Computed values

1. F2 Fr1 I1 (space group R-3m): DFT-r2SCAN energy above the ground-state hull 0.0 meV/atom, density 4.62 g cm⁻³, formation energy per atom including spin-orbit coupling -1.970 eV/atom
2. Tl2Ni(H2P2O7)2·2H2O (space group P-1): r2SCAN+U+rVV10 energy above the ground-state hull 0.0 meV/atom, density 4.06 g cm⁻³, formation energy per atom including spin-orbit coupling -1.736 eV/atom
3. Ba3 Hf2 O7 (space group I4/mmm): DFT-r2SCAN energy above the ground-state hull 0.0 meV/atom, crystal binding energy relative to isolated atoms 6.75 eV/atom, density 7.70 g cm⁻³, formation energy per atom including spin-orbit coupling -3.519 eV/atom
4. lithium difluorophosphate (LiPO2F2) (space group C2/c): DFT-r2SCAN energy above the ground-state hull 0.0 meV/atom, crystal binding energy relative to isolated atoms 4.77 eV/atom, density 2.04 g cm⁻³
5. CsPuHCl6 (space group P1): r2SCAN+U energy above the ground-state hull 39 meV/atom, density 3.26 g cm⁻³
6. KGdBeS3 (space group Cmcm): DFT-r2SCAN energy above the ground-state hull 69 meV/atom, crystal binding energy relative to isolated atoms 4.69 eV/atom, density 3.48 g cm⁻³
7. Ra2YbSbO6 (space group Fm-3m): DFT-r2SCAN energy above the ground-state hull 0.0 meV/atom, crystal binding energy relative to isolated atoms 5.23 eV/atom, density 9.21 g cm⁻³
8. LiCr2PaO8 (space group I-4m2): DFT-r2SCAN energy above the ground-state hull 85 meV/atom, crystal binding energy relative to isolated atoms 5.64 eV/atom, density 5.11 g cm⁻³, formation energy per atom including spin-orbit coupling -2.509 eV/atom
9. Rb2 Sn1 Te4 Zn1 (space group I-42m): r2SCAN+rVV10 energy above the ground-state hull 0.0 meV/atom, crystal binding energy relative to isolated atoms 2.88 eV/atom, density 5.19 g cm⁻³, formation energy per atom including spin-orbit coupling -0.776 eV/atom
10. C12H12N2Te2 (space group P-1): r2SCAN+rVV10 energy above the ground-state hull 209 meV/atom, crystal binding energy relative to isolated atoms 4.79 eV/atom, density 2.33 g cm⁻³, formation energy per atom including spin-orbit coupling 0.036 eV/atom
11. C24H20N4O4 (space group P-1): r2SCAN+rVV10 energy above the ground-state hull 182 meV/atom, crystal binding energy relative to isolated atoms 5.23 eV/atom, density 1.49 g cm⁻³
12. K2 Pt1 S1 Se1 (space group Imm2): r2SCAN+rVV10 energy above the ground-state hull 6 meV/atom, crystal binding energy relative to isolated atoms 3.83 eV/atom, density 5.11 g cm⁻³, formation energy per atom including spin-orbit coupling -1.070 eV/atom
13. Ag1 Cs3 O8 Se2 (space group P-3m1): DFT-r2SCAN energy above the ground-state hull 29 meV/atom, crystal binding energy relative to isolated atoms 3.61 eV/atom, density 4.78 g cm⁻³
14. Br7 Cu7 P12 S9 (space group P63mc): DFT-r2SCAN energy above the ground-state hull 0.0 meV/atom, crystal binding energy relative to isolated atoms 3.30 eV/atom, density 3.46 g cm⁻³
15. O4 Pu1 Sr2 (space group Pbam): r2SCAN+U energy above the ground-state hull 0.0 meV/atom, density 7.08 g cm⁻³
16. H6 Li1 Na2 Rh1 (space group P-3m1): DFT-r2SCAN energy above the ground-state hull 0.0 meV/atom, crystal binding energy relative to isolated atoms 2.76 eV/atom, density 2.33 g cm⁻³